| compound | space group | functional | unit cell volume [Å³] | number of formula units Z |
|---|---|---|---|---|
| BiV2SbO8 | C2 | r2SCAN meta-GGA | 310.3 | 2 |